DFT results

| crystal | symmetry | system | functional | remark | result | experiment |
|---|---|---|---|---|---|---|
| Co₃IrTe₈ | C2/m | - | r²SCAN+rVV10 | - | D(EF) 0.46 per eV per atom | - |
| K2Cd2TeSe2 | C2/m | - | r²SCAN+rVV10 | - | CBM effective mass 0.23 m0 | - |
| GeSb₂Te₄ | R3m | hole self-trapping | r²SCAN+rVV10 | no self-trapped carrier was found | energy gain upon self-trapping 0.00 eV | - |
| In₂TeSe₂ | I4₁md | electron carriers | r²SCAN + spin-orbit coupling | - | S (900 K, doping 1e+18 cm⁻³) -457 uV/K; S (900 K, doping 1e+19 cm⁻³) -268 uV/K; S (900 K, doping 1e+20 cm⁻³) -138 uV/K | - |
| hexagonal La2O3 | P-3m1 | - | QSGW | - | calculated Eg (direct) 6.517 eV | La2O3 (C-form, Ia-3): optical gap = 5.6 eV (film, onset of strong absorption, UV absorption edge) |
| Lu₂YBiO₆ | R3 | - | HSE06 | doubtful: it includes the strain energy of another functional's geometry | ΔEf -3.04 eV/atom | - |
| SrCa₂(TeO₃)₃ | P2₁ | - | r2SCAN | - | maximum longitudinal piezoelectric stress coefficient 0.18 C m⁻²; maximum longitudinal piezoelectric strain constant 4.9 pC/N; maximum piezoelectric strain constant in shear 9.7 pC/N; magnitude of the piezoelectric charge constant under hydrostatic pressure 3.3 pC/N; max. longitudinal piezo voltage constant g 61.8 mV m/N; maximum k_t² 0.7 % | - |
| Sn5STe4 | R-3m | - | MACE-MPA-0 (machine-learned potential) | - | Hill shear modulus 20.28 GPa; isotropic Young's modulus in the Voigt–Reuss–Hill (VRH) scheme 52.13 GPa; elastic stiffness c11 66.43 GPa; elastic stiffness c12 24.81 GPa; elastic stiffness c13 31.79 GPa; elastic stiffness c33 54.56 GPa | - |
| Ca₂PtB₁₀ | Pbam | - | r2SCAN | - | average volume of calcium atoms by Bader partitioning 12.4 Å3; average volume of platinum atoms by Bader partitioning 19.6 Å3; average volume of boron atoms by Bader partitioning 9.3 Å3 | - |
| LaYMg₄ | F-43m | - | r2SCAN | - | mean atomic volume 27.1 Å3/atom | - |
| AuO | P2₁/c | - | r2SCAN | - | Fröhlich polaron constant α of conduction electrons 0.139; polaron binding energy for electrons 7.6 meV; electron polaron effective mass 0.90 m0; Fröhlich electron-phonon coupling parameter for holes 0.119; hole-polaron binding energy Eb 6.5 meV; polaronic hole mass 0.85 m0 | - |
| ordered YSc₀.₅In₀.₅N₂ | Pmm2 | -3.6% axial strain in the [001] direction | revTPSS | - | mean atomic volume 13.1 Å3/atom | - |
| tetragonal KBH₄(100) | - | terminated by H over KBH₂ | r2SCAN | - | E_surf 0.25 J/m² | - |
| LaGaOS₂ | Pca2₁ | - | r2SCAN | - | La phonon band center 130 1/cm; Ga phonon band center 183 1/cm; O phonon band center 360 1/cm; S phonon band center 247 1/cm | - |
| Ti₅Mn₄Pt | P4/mmm | - | r2SCAN | - | D(EF) 0.48 per eV per atom | - |
| ScFePt₂ | P4/mmm | - | r2SCAN | - | ε1 at 633 nm 6.0; ε2 at 633 nm 22 | - |
| ZrGeO₄ | Cmmm | - | r2SCAN | - | density ρ 5.67 g/cm3; formation energy with respect to competing phases 146 meV/atom; cohesive energy 6.14 eV/atom | - |
| NaNi4H8 | I-4m2 | (110) surface, no spin | r2SCAN | - | work function Φ 4.58 eV | - |
| TiSiO₄ | I4₁/a | - | G0W0+BSE | - | binding energy of the first direct exciton 0.629 eV; lowest dipole-allowed exciton energy 3.595 eV; refractive index n at 589 nm with electron-hole interaction 2.393 | - |
| CsTlNpBr₆ | P-31c | - | r²SCAN+U | - | magnitude of ms(Np) with SOC 2.84 μB; net spin magnetisation including spin-orbit coupling 2.88 μB per formula unit | - |
| Gd15Cu16SbO48 | Cm | (001) surface | r2SCAN | may be polar | E_surf 1.47 J/m² | - |
| VC | Cmcm | - | AM05 | doubtful: it includes the strain energy of another functional's geometry | ΔEf -0.09 eV/atom | VC (Fm-3m): formation enthalpy = -101.78 kJ/mol (298 K) |
| ZnSnP₂ | P-4m2 | -1% biaxial strain parallel to (001) | MACE-MPA-0 (machine-learned potential) | - | mean atomic volume 23.1 Å3/atom | - |
| SrCa₂Zn₂Ga₂(11-20) | R-3m | 6.7 Å thick film | PET-OMAD-S (machine-learned potential) | - | E_surf 0.76 J/m² | - |